DFT results

r2SCAN meta-GGA run on monoclinic SnSi2N4 (space group Pm) finished: unit-cell volume (Z = 2) = 170.7 Å³, volume per atom = 12.19 Å³
r2SCAN meta-GGA run on orthorhombic Ca2MgCdO4 (space group Cmmm) finished: unit-cell volume = 199.8 Å³, number of formula units Z = 2
GGA-PBEsol run on tetragonal BAl2PAs2 (space group I-4m2) finished: unit-cell volume = 226.4 Å³, number of formula units Z = 2, volume per atom = 18.87 Å³
r2SCAN+rVV10 run on monoclinic BiTa3O9 (space group P2_1/m) finished: unit-cell volume (26 atoms) = 331.2 Å³
GGA-PBEsol run on cubic Nb3Pd (space group Pm-3n) finished: unit-cell volume = 135.0 Å³, number of atoms in the cell = 8
r2SCAN meta-GGA run on tetragonal Hf4CoP (space group I422) finished: unit-cell volume = 211.5 Å³, number of atoms in the cell = 12, volume per atom = 17.62 Å³
vdW-DF3-opt2 run on tetragonal Rh2VSn (space group I4/mmm) finished: unit-cell volume = 120.5 Å³, number of atoms in the cell = 8
HSE06+D3 run on chalcopyrite AgAlSe2 (space group I-42d) finished: unit-cell volume (Z = 4) = 378.6 Å³
r2SCAN meta-GGA run on tetragonal TiPt5P (space group P4/mmm) finished: unit-cell volume (Z = 1) = 106.6 Å³
r2SCAN meta-GGA run on ZrTa2Zn (space group P4mm) finished: unit-cell volume = 437.0 Å³, number of formula units Z = 6, volume per atom = 18.21 Å³
r2SCAN meta-GGA run on SrSiN2 (space group Cmce) finished: unit-cell volume (32 atoms) = 439.4 Å³
DFT-LDA run on rhombohedral NaBa3SbO6 (space group R-3c) finished: unit-cell volume (hexagonal axes) = 1039 Å³, number of formula units Z = 6